Computed values

r²SCANh+SOC run on In2Al3As5 in R3m, rhombohedral finished: calculated smallest valence-to-conduction band gap at the same k-point = 1.590 eV